Within vdW-DF3-opt2, Ca5BaI6F6 in Pmm2, orthorhombic is found to have a ρ of 4.55 g/cm^3.

Within DFT-r2SCAN, BiNi4Lu in F-43m, cubic is found to have a ρ of 11.71 g/cm^3, a signed distance to the hull of all other phases (positive above) of 143 meV per atom, an energy of cohesion of 4.41 eV per atom and a density of states at the Fermi level of 1.11 per eV per atom.

Within DFT-r2SCAN, AlMgAgF6 in P42/mmc, tetragonal is found to have a ρ of 4.16 g/cm^3, a signed distance to the hull of all other phases (positive above) of 22 meV per atom and an energy of cohesion of 4.73 eV per atom.

Within r2SCAN+rVV10, Ho2Sb3Te in P4mm, tetragonal is found to have a ρ of 8.34 g/cm^3, a signed distance to the hull of all other phases (positive above) of 98 meV per atom and a density of states at the Fermi level of 0.41 per eV per atom.

Within DFT-PBE, LaLiH3 in Pm-3m, cubic is found to have a ρ of 4.59 g/cm^3, a signed distance to the hull of all other phases (positive above) of 105 meV per atom, an energy of cohesion of 2.97 eV per atom and a density of states at the Fermi level of 0.40 per eV per atom.

Within PBE+U, Mn4SrO8 in I4/m, tetragonal is found to have a ρ of 4.97 g/cm^3 and a density of states at the Fermi level of 0.19 per eV per atom.

FeSiSe in Pmn21, orthorhombic was studied in DFT-r2SCAN, where its ρ equals 6.19 g/cm^3, its signed distance to the hull of all other phases (positive above) equals 311 meV per atom and its energy of cohesion equals 4.03 eV per atom.

Within DFT-r2SCAN, CrMnF6 in R-3, rhombohedral is found to have a ρ of 3.86 g/cm^3, a signed distance to the hull of all other phases (positive above) of 29 meV per atom and an energy of cohesion of 4.44 eV per atom.

Within r2SCAN+rVV10, Ba3Fe2O9H4 in P1, triclinic is found to have a ρ of 5.67 g/cm^3, a signed distance to the hull of all other phases (positive above) of 48 meV per atom and an energy of cohesion of 4.85 eV per atom.

AgCsF5 in P21, monoclinic was studied in DFT-r2SCAN, where its ρ equals 4.38 g/cm^3 and its energy of cohesion equals 2.81 eV per atom.

Within DFT-r2SCAN, Ni2CuO4 in Cmmm, orthorhombic is found to have a ρ of 6.07 g/cm^3, a signed distance to the hull of all other phases (positive above) of 179 meV per atom, an energy of cohesion of 4.34 eV per atom and a density of states at the Fermi level of 0.29 per eV per atom.

AlCo2Si2 in P-3m1, trigonal was studied in r2SCAN+rVV10, where its ρ equals 5.58 g/cm^3, its signed distance to the hull of all other phases (positive above) equals 8 meV per atom, its energy of cohesion equals 5.13 eV per atom and its density of states at the Fermi level equals 0.28 per eV per atom.

Within DFT-r2SCAN, Ag2ZnMnO4 in P2/m is found to have a ρ of 6.93 g/cm^3, a signed distance to the hull of all other phases (positive above) of -27 meV per atom and an energy of cohesion of 3.99 eV per atom.

Within r2SCAN+rVV10, Th2La3 in R-3m, rhombohedral is found to have a ρ of 8.73 g/cm^3, a signed distance to the hull of all other phases (positive above) of 27 meV per atom, an energy of cohesion of 5.05 eV per atom and a density of states at the Fermi level of 1.49 per eV per atom.

Within r2SCAN+rVV10, Eu(OH)Br in R3m is found to have a ρ of 5.40 g/cm^3, a signed distance to the hull of all other phases (positive above) of 2 meV per atom and an energy of cohesion of 4.43 eV per atom.

Within r2SCAN+rVV10, ilmenite-type MnNiO3 in R-3, rhombohedral is found to have a ρ of 5.83 g/cm^3, a signed distance to the hull of all other phases (positive above) of -64 meV per atom and an energy of cohesion of 5.19 eV per atom.

Experimentally, Pb(OH)I (Pnma) has a density of 6.827 g/cm³ (iodolaurionite, single crystal, 288 K, specific gravity). lead hydroxyiodide in Pnma, orthorhombic was studied in r2SCAN+rVV10, where its ρ equals 6.83 g/cm^3, its signed distance to the hull of all other phases (positive above) equals -46 meV per atom and its energy of cohesion equals 3.50 eV per atom.

SnInTeI in Pm, monoclinic was studied in r2SCAN+rVV10, where its ρ equals 5.95 g/cm^3, its signed distance to the hull of all other phases (positive above) equals 82 meV per atom and its energy of cohesion equals 2.85 eV per atom.

Measurements on YBiTe3 (Bi2Te2S type, R-3m) find a density of 6.7 g/cm³ (X-ray density). YBiTe3 in R-3m was studied in DFT-r2SCAN, where its ρ equals 6.21 g/cm^3, its signed distance to the hull of all other phases (positive above) equals 37 meV per atom and its energy of cohesion equals 3.59 eV per atom.

Tc2HfSb in Fm-3m, cubic was studied in DFT-r2SCAN, where its ρ equals 12.28 g/cm^3, its energy of cohesion equals 5.72 eV per atom and its density of states at the Fermi level equals 0.58 per eV per atom.

CdMg2 in Pnma, orthorhombic was studied in DFT-r2SCAN, where its ρ equals 4.19 g/cm^3, its signed distance to the hull of all other phases (positive above) equals 12 meV per atom, its energy of cohesion equals 1.58 eV per atom and its density of states at the Fermi level equals 0.30 per eV per atom.

Hf7O11N2 in C2/m was studied in DFT-PBE, where its ρ equals 8.49 g/cm^3, its signed distance to the hull of all other phases (positive above) equals 62 meV per atom and its energy of cohesion equals 7.58 eV per atom.

Al3Ce2La2O10 in I4/mmm, tetragonal was studied in DFT-PBE, where its ρ equals 6.67 g/cm^3, its signed distance to the hull of all other phases (positive above) equals 50 meV per atom, its energy of cohesion equals 6.61 eV per atom and its density of states at the Fermi level equals 0.69 per eV per atom.

Within DFT-PBEsol, Re2Nb in P-3m1, trigonal is found to have a ρ of 16.68 g/cm^3, a mean nearest-neighbour distance of 2.709 Å, a lattice parameter a of 4.424 Å, a unit-cell edge length c of 2.733 Å and an average Re-site bond length (8 nearest neighbors) of 2.716 Å.

CaKSiB7 in Pmc21, orthorhombic was studied in DFT-r2SCAN, where its ρ equals 2.51 g/cm^3, its energy of cohesion equals 5.33 eV per atom and its density of states at the Fermi level equals 0.106 per eV per atom.

HgCu2La2Ba2SiO10 in Fmm2, orthorhombic was studied in DFT-r2SCAN, where its ρ equals 6.83 g/cm^3, its signed distance to the hull of all other phases (positive above) equals 146 meV per atom and its energy of cohesion equals 5.35 eV per atom.

Within DFT-PBE, MoVLiO6 in Cm, monoclinic is found to have a ρ of 3.75 g/cm^3, a signed distance to the hull of all other phases (positive above) of 40 meV per atom and an energy of cohesion of 5.71 eV per atom.

Within DFT-PBEsol, ordered Cd0.5Zn0.5S in P-4m2, tetragonal is found to have a ρ of 4.606 g/cm^3, a mean nearest-neighbour distance of 2.380 Å, a lattice parameter a of 3.928 Å, a unit-cell edge length c of 5.654 Å and an average S-site bond length (4 nearest neighbors) of 2.423 Å.

Within DFT-r2SCAN, TiMg3O4 in P2/c, monoclinic (nonmagnetic calculation) is found to have a ρ of 4.05 g/cm^3, an energy of cohesion of 5.40 eV per atom and a density of states at the Fermi level of 0.203 per eV per atom.

Fe4As3P in Pm was studied in DFT-r2SCAN, where its ρ equals 7.46 g/cm^3, its signed distance to the hull of all other phases (positive above) equals 34 meV per atom, its energy of cohesion equals 4.00 eV per atom and its density of states at the Fermi level equals 0.08 per eV per atom.

Within DFT-r2SCAN, Co3TeSe2 in Pmmn (no spin) is found to have a ρ of 6.57 g/cm^3, an energy of cohesion of 3.69 eV per atom and a density of states at the Fermi level of 0.968 per eV per atom.

Within DFT-PBE, CuCo3Mg2 in P63/mmc, hexagonal is found to have a ρ of 5.88 g/cm^3, a signed distance to the hull of all other phases (positive above) of 46 meV per atom, an energy of cohesion of 3.61 eV per atom and a density of states at the Fermi level of 0.89 per eV per atom.